First-principles data

Formula; Space group; Theory; Wavelength (dip in reflectance) [nm]; Reflectance (dip in reflectance) [%]
ordered CaCu2As0.5P1.5; P-4m2, #115; r²SCAN; 580; 29
Ru3Ge7; Im-3m, #229; r²SCAN; 650; 36
HfPd6Pt; P4/mmm; r²SCAN; 680; 54
Ta4RhIr3; Pmmm, #47; r²SCAN; 740; 38
ScMgZr2N; P4/mmm, #123; r²SCAN; 620; 46
Hf6SiBi2; P-62m; r²SCAN; 410; 34
Ca2NiRhSi2; P-4m2, #115; r²SCAN; 440; 36
VWCr; I4mm, #107; r²SCAN; 610; 57